1. elpasolite-type K2LiFeF6 [Fm-3m, No. 225]: harmonic phonons (r²SCAN+U, with PBE+U's Born charges) mean phonon frequency by r2SCAN+U 247 cm⁻¹, top of the phonon spectrum by r2SCAN+U 555 cm⁻¹, zero-point energy by r2SCAN+U 46.0 meV per atom, harmonic heat capacity at 298 K by r2SCAN+U 217 J/(mol K)
2. LiNi2CrO4 [Fmmm, No. 69]: harmonic phonons (r²SCAN+U, with PBEsol+U's Born charges) mean phonon frequency by r2SCAN+U 364 cm⁻¹, top of the phonon spectrum by r2SCAN+U 655 cm⁻¹, zero-point energy by r2SCAN+U 67.6 meV per atom, harmonic heat capacity at 298 K by r2SCAN+U 152.8 J/(mol K)
3. Zn2Fe(PO4)2 [P-3, No. 147]: harmonic phonons (r²SCAN+U, with PBEsol+U's Born charges) mean phonon frequency by r2SCAN+U 457 cm⁻¹, top of the phonon spectrum by r2SCAN+U 1291 cm⁻¹, zero-point energy by r2SCAN+U 85.1 meV per atom, harmonic heat capacity at 298 K by r2SCAN+U 221 J/(mol K)